- Ba3P2O2Se6 (space group No. 164): MACE-MPA-0 (machine-learned potential) elastic constant C11 28.41 GPa, elastic constant C12 27.96 GPa, elastic constant C13 22.66 GPa, elastic constant C33 72.22 GPa, elastic constant C44 11.89 GPa
- CsSCN (space group No. 62): AM05 (remark: from a calculation that gave no moduli) elastic constant C11 14.9 GPa, elastic constant C12 1.7 GPa, elastic constant C13 7.9 GPa, elastic constant C33 15.5 GPa, elastic constant C44 0.0 GPa, elastic constant C66 1.2 GPa